Calculated properties

With a calculation of effective masses (r²SCAN on HSE06's structure, without spin-orbit coupling), we obtain for MgNa2SiO4 [Pc] an absolute CBM offset between spin channels of 0.00 eV, an energy separation to the next conduction band at the CBM of 3.03 eV, a minimum splitting between the top two valence bands near the VBM of 0.01 eV, a hole effective mass in the lightest direction of 3.82 m_0, a largest principal effective mass of holes of 13.09 m_0 and an abs(Ev↑ − Ev↓) of 0.00 eV.